DFT results

Compound, Symmetry, System, Functional, Remark, Result, experiment
Zr2SnS6, P-3m1, -2.4% biaxial strain in the (0001) plane, AK13, -, hole mass (harmonic mean over directions) 0.527 m_e, -
Li2C2N8·2H2O, P-1, -, r2SCAN+rVV10, -, elastic constant (C44) 11.6 GPa; elastic constant (C55) 11.8 GPa; elastic constant (C66) 4.7 GPa; elastic constant (C14) -2.1 GPa; elastic constant (C15) -3.0 GPa; elastic constant (C16) 0.2 GPa, -
Ba3(AsO4)2, R-3m, "interstitial H, in the growth that favours it most", r2SCAN with HSE06 band edges, -, formation energy with Fermi level at valence band top (charge +1) -2.42 eV; formation energy with Fermi level at valence band top (charge 0) 2.31 eV; formation energy with Fermi level at valence band top (charge -1) 6.12 eV, -
Sr2SeAt2, P-3m1, -, r2SCAN+rVV10 shifted to the HSE06 gap, -, refractive index at 589 nm (across c) 2.20; refractive index at 589 nm (along c) 2.21, -
Cs3SbSe3, P2_13, -, r2SCAN+rVV10, -, elastic constant (C11) 21.5 GPa; elastic constant (C12) 8.4 GPa; elastic constant (C44) 5.2 GPa, -
Hg2InBr, Cmcm, -, r2SCAN+rVV10, -, absorption of a small sphere in water (400 to 700 nm) 9.4 μm²/μm³; absorption of a small sphere in water (700 to 1350 nm) 0.99 μm²/μm³, -
Nb3V2Si3, P6_3/mcm, -, r2SCAN, -, unscreened plasma energy of free electrons 2.24 eV; least unscreened plasma energy over polarisations 1.92 eV; lowest plasmon 20.64 eV; sunlight absorbed by an opaque piece 43 %; daylight through a 10 nm film 22 %; width of hyperbolic range 0.00 eV, -
Y3N2, R-3m, -, r2SCAN+rVV10, -, calculated layer band gap 0.00 eV, -
Mg2PtAu6, C2/m, -, r2SCAN, -, energy of formation -0.38 eV per atom, -
rhombohedral CrCl3, R-3, -, r2SCAN+rVV10, -, energy of formation -1.59 eV per atom, CrCl3 (phase not stated): formation enthalpy -556.5 kJ/mol (298 K)
pseudobrookite magnesium dititanate, -, Al_Ti, r2SCAN with HSE06 band edges, -, transition level above valence band (+2/+1) 0.75 eV; transition level below conduction band (+2/+1) 3.73 eV; transition level above valence band (+1/-1) 1.18 eV; transition level below conduction band (+1/-1) 3.30 eV, -
orthorhombic zinc germanium dinitride, -, "Cr_Zn, in equilibrium with the phases into which the crystal would decompose", r2SCAN with HSE06 band edges, -, formation energy with Fermi level at valence band top (charge +3) -1.28 eV; formation energy with Fermi level at valence band top (charge +2) -1.57 eV; formation energy with Fermi level at valence band top (charge +1) -0.30 eV; formation energy with Fermi level at valence band top (charge 0) 2.10 eV; formation energy with Fermi level at valence band top (charge -1) 5.74 eV, -
TlAgCu2F8, I422, -, r2SCAN+U, -, energy above hull 5 meV/atom; density 6.41 g/cm³; formation energy with spin-orbit coupling -1.801 eV/atom, -
CsPuIrO6, C2/m, -, r2SCAN+U, -, nearest neighbours (Ir–O) 1.89 Å; nearest neighbours (Pu–O) 1.91 Å; nearest neighbours (Cs–O) 3.24 Å, -
ordered GaBr0.75Cl0.25, Cm, -, rVV10, -, density 3.938 g/cm³; mean distance to the nearest neighbour 2.532 Å; lattice constant a 7.788 Å; lattice constant b 9.498 Å; lattice constant c 6.617 Å; β of the conventional cell 107.3 °, -
BaLa2In2S7, Pbam, -, HSEsol, -, energy of formation -1.77 eV per atom, -
Sc3AlO6, R-3, -, evGW0, -, calculated band gap 7.73 eV, -
MgP2, Cmce, hole transport, r2SCAN + SOC, "The undoped crystal's own electrons and holes change the coefficient by 10 μV/K or more up to 10¹⁸ per cm³ at 900 K, and the second set's often at heavier doping and lower temperature too. Those values hang on the gap, and on giving electrons and holes the same relaxation time. r2SCAN usually makes a gap too narrow. HSE06 gives these bands a gap of 1.30 eV", "highest power factor over relaxation time (with a coefficient of at least 100 microvolt per K, 600 K) 15 ×10¹⁰ W/(m K² s)", -
KCu4S3, P4/mmm, (1 0 2) surface, r2SCAN, -, surface energy 0.28 J/m², -
Mn2CuSn2, Pmma, -, r2SCAN, -, shear modulus 41.3 GPa; Young's modulus 105 GPa; Poisson ratio 0.27; density 7.71 g/cm³; hydrostatic bulk modulus 76.0 GPa; universal anisotropy index 0.89, -
delafossite copper indium oxide, -, -, r2SCAN, -, elastic constant (C11) 190 GPa; elastic constant (C12) 81.0 GPa; elastic constant (C13) 110 GPa; elastic constant (C33) 349 GPa; elastic constant (C44) 18.7 GPa; elastic constant (C14) 0.0 GPa, -
CoV2F9, C2, -, r2SCAN+U, -, field gradient Vzz (Co) 8.97 ×10²¹ V/m²; field gradient's asymmetry (Co) 0.04; quadrupole coupling size (Co) 91.1 MHz; highest NQR line (Co) 19.5 MHz; field gradient Vzz (V) -6.58 ×10²¹ V/m²; field gradient's asymmetry (V) 0.89, -
Ta4Mo, R-3m, +2.25% uniaxial strain along [11-20], PBEsol, -, lowest optical phonon at the zone centre (negative if imaginary) 122.7 cm⁻¹, -
Rh2Cu2Zn3, R-3m, "(0001) surface, 18.1 Å film", r2SCAN, -, density of states within about 0.2 eV of the Fermi level 0.474 states/eV per atom, -